Computed values

We ran r2SCAN+rVV10 and r2SCAN on CuSc$_5$Te$_8$ (F$\bar{4}$3m, no. 216) (remark: signs depend on the cell's orientation) and found that its piezoelectric coefficient d$_{14}$ is 0.3 pC/N.
When Ga$_4$SnS$_7$ (Pc, no. 7) is calculated with r2SCAN (remark: signs depend on the cell's orientation), the piezoelectric coefficient d$_{11}$ is 0.4 pC/N, the piezoelectric coefficient d$_{12}$ is 0.5 pC/N, the piezoelectric coefficient d$_{13}$ is -0.2 pC/N, the piezoelectric coefficient d$_{15}$ is 2.8 pC/N, the piezoelectric coefficient d$_{24}$ is -0.4 pC/N and the piezoelectric coefficient d$_{26}$ is 3.0 pC/N.
We ran r2SCAN+rVV10 and r2SCAN on ZnIn$_2$Se$_2$S$_2$ (P1, no. 1) (remark: signs depend on the cell's orientation) and found that its piezoelectric coefficient d$_{31}$ is -2.2 pC/N, its piezoelectric coefficient d$_{32}$ is 2.1 pC/N, its piezoelectric coefficient d$_{33}$ is 0.1 pC/N, its piezoelectric coefficient d$_{34}$ is 0.5 pC/N, its piezoelectric coefficient d$_{35}$ is -1.2 pC/N and its piezoelectric coefficient d$_{36}$ is 8.8 pC/N.
We ran r2SCAN+U and HSE06 on Bi$_4$FeAl$_7$O$_{18}$ (P2, no. 3) (remark: signs depend on the cell's orientation) and found that its piezoelectric coefficient d$_{14}$ is 0.2 pC/N, its piezoelectric coefficient d$_{16}$ is 0.7 pC/N, its piezoelectric coefficient d$_{21}$ is 0.2 pC/N, its piezoelectric coefficient d$_{22}$ is 0.1 pC/N, its piezoelectric coefficient d$_{23}$ is 0.1 pC/N and its piezoelectric coefficient d$_{25}$ is 0.3 pC/N.
We ran r2SCAN+rVV10 and r2SCAN on Mg$_2$Cd$_2$TeSe$_3$ (C2, no. 5) (remark: signs depend on the cell's orientation) and found that its piezoelectric coefficient d$_{34}$ is -8.1 pC/N and its piezoelectric coefficient d$_{36}$ is -5.4 pC/N.
When Nd3CuSnS7 (P63) is calculated with r2SCAN (remark: signs depend on the cell's orientation), the piezoelectric coefficient d$_{14}$ is 1.2 pC/N, the piezoelectric coefficient d$_{15}$ is 4.5 pC/N, the piezoelectric coefficient d$_{31}$ is 30.4 pC/N and the piezoelectric coefficient d$_{33}$ is -84.8 pC/N.